DFT results

When L12 GeNi3 is calculated with DFT (r2SCAN), the Cv (T = 50 K) is 18.0 J/(mol K), the Cv (T = 100 K) is 55.2 J/(mol K), the Cv (T = 200 K) is 84.4 J/(mol K), the Cv (T = 298 K) is 92.4 J/(mol K), the Cv (T = 600 K) is 98.0 J/(mol K) and the Cv (T = 1000 K) is 99.2 J/(mol K). We ran DFT (r2SCAN) on LiCe3S4 [Pm-3m] and found that its E_coh per atom is 5.37 eV/atom, its electronic density of states at the Fermi level N(E_F) is 0.40 per eV per atom, its bare linear specific-heat coefficient γ_b is 7.52 mJ/(mol K²) and its crystal density is 4.85 g/cm³. When Ni7Al2 [P-3m1] is calculated with PBEsol+DMFT, the electronic specific heat coefficient is 26.568 mJ/(mol K²). We ran r2SCAN, harmonic on tetragonal Pd8Te [I4/mmm] and found that its vib. entropy (298 K, r2SCAN) is 355.5 J/(mol K), its highest Γ-point phonon frequency without LO-TO splitting (r2SCAN) is 184 1/cm, its largest imaginary phonon frequency (r2SCAN, given as negative, 0 if none) is 0 1/cm, its lowest Γ-point optical phonon frequency (r2SCAN, negative if imaginary) is 63 1/cm, its mean phonon wavenumber at the r²SCAN level is 128 1/cm and its DFT-r2SCAN zero point energy is 23.7 meV per atom. We ran DFT (r2SCAN) on monoclinic Bi4Pt3 [C2/m] and found that its formation energy relative to the convex hull is 21 meV per atom, its E_coh per atom is 3.99 eV/atom, its electronic density of states at the Fermi level N(E_F) is 0.46 per eV per atom, its bare linear specific-heat coefficient γ_b is 7.56 mJ/(mol K²), its crystal density is 13.5 g/cm³ and its formation energy E_f calculated with spin–orbit coupling (SOC) is -0.151 eV/atom. We ran DFT (r2SCAN) on rhombohedral Ca2La2Pt3 [R-3m] and found that its formation energy relative to the convex hull is 85 meV per atom, its E_coh per atom is 5.15 eV/atom, its electronic density of states at the Fermi level N(E_F) is 0.71 per eV per atom, its bare linear specific-heat coefficient γ_b is 11.62 mJ/(mol K²), its crystal density is 8.66 g/cm³ and its formation energy E_f calculated with spin–orbit coupling (SOC) is -0.955 eV/atom. When cubic AlCuNbNi [F-43m] is calculated with PET-OMAD-S (machine-learned potential), the lowest optical phonon frequency at Γ (imaginary shown as negative) is 125.6 1/cm, the average linear thermal expansion coefficient at 300 K is 12.99 ppm/K, the Grüneisen parameter at 300 K is 2.174, the heat capacity at 300 K under constant pressure is 95.68 J/(mol K) and the entropy S at T = 298.15 K is 137.24 J/(mol K). We ran DFT (r2SCAN) on orthorhombic BCoPd [Fdd2] and found that its formation energy relative to the convex hull is 144 meV per atom, its E_coh per atom is 5.11 eV/atom, its electronic density of states at the Fermi level N(E_F) is 0.49 per eV per atom, its bare linear specific-heat coefficient γ_b is 3.45 mJ/(mol K²) and its crystal density is 9.14 g/cm³.